First-principles data

trigonal Mg2Al2S5 [P-3m1], Mg(Al) | r2SCAN+rVV10 with HSE06 band edges (remark: further charges may be stable) | 300 K emission peak width (FWHM) for capture of a CBM electron by the 0 charge state 0.45 eV
La2MoO6 [I41/acd], interstitial H | r2SCAN with HSE06 band edges | full width at half maximum of the emission band at 300 K for hole capture at charge 0 0.66 eV
rhombohedral SrCaNF [R3m], N(F) | r2SCAN with HSE06 band edges (remark: further charges may be stable) | 300 K emission peak width (FWHM) for capture of a CBM electron by the -1 charge state 0.46 eV
zircon-type YAsO4 [I41/amd], interstitial H | r2SCAN with HSE06 band edges | full width at half maximum of the emission band at 300 K for hole capture at charge -1 0.74 eV
tetragonal MgZn3Se4 [I-42m], Vac(Mg) | r2SCAN with HSE06 band edges (remark: further charges may be stable) | 300 K emission peak width (FWHM) for capture of a CBM electron by the -1 charge state 0.36 eV
trigonal CaTiTeO6 [P312], Li(Ca) | r2SCAN with HSE06 band edges | 300 K emission peak width (FWHM) for capture of a CBM electron by the 0 charge state 0.73 eV
rhombohedral NaBa3TaO6 [R-3c], Ti(Ta) | r2SCAN with HSE06 band edges | 300 K emission peak width (FWHM) for capture of a CBM electron by the 0 charge state 0.62 eV
monoclinic BaZn2(PO4)2 [P21/c], Ba(Zn), 4e Wyckoff site, (x, y, z) = (0.43, 0.07, 0.71) | r2SCAN with HSE06 band edges | 300 K emission peak width (FWHM) for capture of a CBM electron by the +1 charge state 0.81 eV
type-II clathrate Ge, In(Ge), 96g site at (0.07, 0.07, 0.37) | r2SCAN with HSE06 band edges | 300 K emission peak width (FWHM) for capture of a CBM electron by the 0 charge state 0.17 eV
LaV2O6(IO3) [Pbcm], Zr on La's site | r2SCAN with HSE06 band edges | full width at half maximum of the emission band at 300 K for hole capture at charge 0 0.53 eV
tetragonal Ca2ZnN2 [I4/mmm], Ca(Zn) | r2SCAN with HSE06 band edges | 300 K emission peak width (FWHM) for capture of a CBM electron by the +1 charge state 0.32 eV
tetragonal ZnGa2Se4 [P-42m], Li(Zn) | r2SCAN with HSE06 band edges (remark: further charges may be stable) | 300 K emission peak width (FWHM) for capture of a CBM electron by the 0 charge state 0.41 eV